Computed values

- ZrNb$_{2}$ in Cmcm: HSE06 energy of formation 0.09 eV/atom
- PdN$_{2}$F$_{2}$ in C2/m: r2SCAN+rVV10 and r2SCAN electron Frohlich coupling 3.01, hole Frohlich coupling 2.09, hole polaron binding 119 meV, hole polaron mass 5.3 m_e, mean longitudinal polar phonon 56 meV
- Li2PdO3 in C2/m: r2SCAN volume 9.0 Å³/atom
- AuInO$_{2}$ in R$\bar{3}$m, free holes: r2SCAN+SOC (remark: The undoped crystal's own electrons and holes change the coefficient by 10 μV/K or more up to 10¹⁸ per cm³ at 300 K, up to 10²⁰ at 600 K and up to 10²⁰ at 900 K, and the second set's often at heavier doping and lower temperature too. Those values hang on the gap, and on giving electrons and holes the same relaxation time. r2SCAN usually makes a gap too narrow. HSE06 gives these bands a gap of 0.95 eV) Seebeck coefficient at 900 K (doping 1e+18 per cm³) 14 μV/K, Seebeck coefficient at 900 K (doping 1e+19 per cm³) 35 μV/K, Seebeck coefficient at 900 K (doping 1e+20 per cm³) 205 μV/K, Seebeck coefficient at 900 K (doping 1e+21 per cm³) 216 μV/K
- PdPtZn in Cmmm: r2SCAN reflectance (450 nm) 54 %, reflectance (550 nm) 58 %, reflectance (633 nm) 61 %, reflectance (650 nm) 62 %
- rhombohedral RbErS$_{2}$(10$\bar{1}$4)/hexagonal molybdenum diselenide (0001): r2SCAN+rVV10 work of separation 0.334 J/m², shortest distance across 3.48 Å, interface dipole -0.411 eV
- Nb(S$_{2}$)(P$_{2}$S$_{6}$) in Cmce: r2SCAN+rVV10 layer thickness between outermost nuclei 4.09 Å, layer spacing in the crystal 4.79 Å, shortest contact between layers 3.55 Å
- RbCd$_{2}$InBr$_{6}$ in C2/c: r2SCAN+rVV10 nearest neighbours (Cd–Br) 2.61 Å, nearest neighbours (In–Br) 3.15 Å, nearest neighbours (Rb–Br) 3.42 Å
- FeB-type titanium monoboride (101)/orthorhombic rubidium trisulfide (110): r2SCAN+rVV10 shortest distance across 2.01 Å, interface dipole 0.15 eV
- Y$_{2}$Bi in P4/nmm: r2SCAN+rVV10 bulk modulus 60 GPa
- Ir$_{3}$S$_{8}$ in R$\bar{3}$: r2SCAN mean phonon frequency (Ir) 153 cm-1, mean phonon frequency (S) 319 cm-1
- amorphous Ge12As5Se83: r2SCAN with HSE06's shift (remark: a learned potential made the glass; this method failed a lab check: Tauc gap, between like materials) calculated Tauc gap 1.595 eV
- CaSiTeO6 in P312, temperature: 300: r2SCAN lattice thermal conductivity in its best direction at 300 K by the Boltzmann equation in r2SCAN 17.13 W/(m K), mean lattice thermal conductivity with one isotope of each element at 300 K by the Boltzmann equation in r2SCAN 13.74 W/(m K), share of the heat-carrying phonons' scattering that is by four-phonon collisions at 300 K by the Boltzmann equation in r2SCAN 3.1 %, free path beyond which half of the heat is carried at 300 K by the Boltzmann equation in r2SCAN 46.1 nm, lattice thermal conductivity along a at 300 K by the Boltzmann equation in r2SCAN 17.13 W/(m K), lattice thermal conductivity along b at 300 K by the Boltzmann equation in r2SCAN 17.13 W/(m K)
- MgPtGa$_{3}$ in I4mm, (100) face, 3.8 Å film: HSE06 (remark: doubtful) work function 3.64 eV
- V2Pd3Pt in Pmm2: r2SCAN largest spin moment within a sphere 1.48 μB
- rhombohedral RbYS$_{2}$(0001)/trigonal magnesium iodide (0001) junction: r2SCAN+rVV10 with HSE06 band edges valence offset (film less substrate) 3.73 eV, conduction offset (film less substrate) 2.81 eV
- MnCo$_{2}$Ge in Fm$\bar{3}$m, +3% biaxial strain in the (001) plane, other dimensions held: HSE06 (remark: doubtful) energy relative to the unstrained cell 2.468 meV/atom, mean in-plane stress, positive in tension 2.730 GPa
- CrRu$_{6}$Ga$_{5}$ in Immm: r2SCAN field gradient Vzz (Cr) -0.56 ×10²¹ V/m², field gradient's asymmetry (Cr) 0.68, quadrupole coupling size (Cr) 2.05 MHz, highest NQR line (Cr) 1.10 MHz
- YIr$_{2}$O$_{6}$ in P$\bar{3}$1m: r2SCAN mean electron mass 6.80 m_e
- CaRhIrP2 in C2/m: r2SCAN states at the Fermi level 0.39 per eV per atom
- monoclinic Cl$_6$I$_2$In$_3$U in C2/m: r2SCAN+U volume 34.2 Å³/atom
- BaScO3 in Pm-3m: r2SCAN electrons per atom (filled shells, Ba 5p) 5.9, band centre from the Fermi level (filled shells, Ba 5p) -10.42 eV, electrons per atom (filled shells, Sc 3d) 1.3, band centre from the Fermi level (filled shells, Sc 3d) -2.12 eV, electrons per atom (filled shells, O 2p) 5.0, band centre from the Fermi level (filled shells, O 2p) -1.56 eV
- CsAgTe$_{2}$ in C2/m: r2SCAN+rVV10 field gradient Vzz (Cs) 1.67 ×10²¹ V/m², field gradient's asymmetry (Cs) 0.33, quadrupole coupling size (Cs) 0.138 MHz, highest NQR line (Cs) 0.029 MHz, field gradient Vzz (Ag) 6.24 ×10²¹ V/m², field gradient's asymmetry (Ag) 0.04
- ScZr$_{2}$Bi in I$\bar{4}$, (101) face: r2SCAN surface energy 1.22 J/m2